Simulation summary

Task: estimate the DFT (PBEsol) result for O₈Si₃Te [C2].
Answer: unit cell volume 334.4 Å³ and number of formula units Z 2

Q: What does r2SCAN meta-GGA give for O₆Ra₂SnYb [Fm3̄m]?
A: The unit cell volume (40 atoms) is 614.8 Å³.

Task: estimate the DFT (PBEsol) result for HfNiGe [F-43m].
Answer: unit cell volume 193.4 Å³, number of atoms in the cell 12 and volume per atom 16.12 Å³

Q: What does DFT-LDA give for AgH₂NaO₂ [Pma2]?
A: The unit cell volume (Z = 2) is 111.0 Å³ and the volume per atom is 9.250 Å³.

Q: What does r2SCAN+D3(BJ) give for B₂InN₃ [P6̄m2]?
A: The unit cell volume is 139.7 Å³ and the number of atoms in the cell is 12.

Q: What does DFT-LDA give for CuFeMg₁₄O₁₆ [P4/mmm]?
A: The unit cell volume (Z = 1) is 288.9 Å³ and the volume per atom is 9.028 Å³.

Q: What does GFN1-xTB (tight binding) give for bct Sn [I4/mmm]?
A: The unit cell volume (2 atoms) is 39.53 Å³.

Task: estimate the r2SCAN meta-GGA result for BeSiZr [P6₃/mmc].
Answer: unit cell volume (6 atoms) 87.18 Å³

Q: What does r2SCAN0 give for BaF₄Fe [Cmc2₁]?
A: The unit cell volume is 361.2 Å³ and the number of atoms in the cell is 24.

Q: What does DFT (PBE) give for InLiTe₂ [I4/mcm]?
A: The unit cell volume is 475.4 Å³ and the number of formula units Z is 4.

Task: estimate the DFT (PBE) result for Ge₇Si [P4̄3m].
Answer: unit cell volume 189.1 Å³, number of formula units Z 1 and volume per atom 23.63 Å³

Q: What does rigid-ion Morse (force field) give for BaMg2Si2O7 [C2/c]?
A: The unit cell volume is 1278 Å³, the number of atoms in the cell is 96 and the volume per atom is 13.31 Å³.

Q: What does DFT (PBE) give for Na₄O₅W [C2/m]?
A: The unit cell volume is 498.0 Å³ and the number of formula units Z is 4.

Q: What does r2SCAN+rVV10 give for As₃Cd₂NPb₂ [C2]?
A: The unit cell volume (16 atoms) is 409.9 Å³.

Q: What does PET-OMat-S (machine-learned potential) give for Cd2PbSiBi4 [I-42m]?
A: The unit cell volume is 611.6 Å³ and the number of formula units Z is 2.

Q: What does PBE+U give for Fe₂NiO₆Rb₄ [C2/m]?
A: The unit cell volume is 502.8 Å³ and the number of formula units Z is 2.